Calculated properties

Crystal & Space group & Case & Functional & ab-plane electron-phonon resistivity at 300 K [μΩ-cm] & Phonon contribution to the c-axis resistivity at 300 K [μΩ-cm] & Electron-phonon coupling parameter & Electronic mean free path ℓ at 300 K [nm] \\
\hline
Zr2CN & P4/mmm & 1 + 1 superlattice & PBEsol & 14.03 & 12.08 & 0.450 & 9.166 \\